Calculated properties

At the r2SCAN+U level, Pu7AsCl12 (space group R-3) shows a principal EFG component V<sub>zz</sub> at the As site of 0.81 ×10²¹ V/m², a η of the EFG at As of 0.00, an absolute value of the nuclear quadrupole coupling constant of arsenic of 6.09 MHz and a highest zero-field quadrupole resonance frequency of the As nuclei of 3.05 MHz.
At the r2SCAN+rVV10 level, 2H graphite (C) (under uniaxial strain of +2% in the [1-100] direction) shows a lowest optical phonon frequency at Γ (imaginary shown as negative) of 45.66 cm-1.
According to r2SCAN, PrPS (space group Pnma, no. 62) (remark: without LO-TO splitting) has a maximum zone-center phonon frequency (no LO-TO splitting) of 436 cm-1.
According to r2SCAN+rVV10, amorphous Hf<sub>20.9</sub>Mg<sub>18.6</sub>O<sub>60.5</sub> (remark: a learned potential made the glass) has a mass density of 7.27 g/cm³.
According to vdW-DF3-opt2, Ba<sub>2</sub>Ag<sub>3</sub>Se<sub>2</sub>S<sub>2</sub> (space group I4/mmm, no. 139) has an average DOS within approximately ±0.2 eV of the Fermi level of 0.247 states/eV per atom.
According to r2SCAN+U, CuHF<sub>3</sub> (space group P2<sub>1</sub>/c, no. 14) has an absolute value of the nuclear quadrupole coupling constant of hydrogen of 0.098 MHz and a highest zero-field quadrupole resonance frequency of the H nuclei of 0.076 MHz.
At the r2SCAN+rVV10 level, Fm-3m Ag(110) on R-3m BaSiF6(11-20) shows a shortest distance across the interface of 2.65 Å and an interfacial dipole of 0.333 eV.
According to GW (G₀W₀@r2SCAN), tetragonal GeS<sub>2</sub> (space group I-42d, no. 122) has a computed largest energy gap near the Fermi level of 3.976 eV and a computed energy of the lowest unoccupied state relative to the highest occupied state of 3.976 eV. In the lab, GeS2 (phase not stated) shows a band gap of 3.4 eV.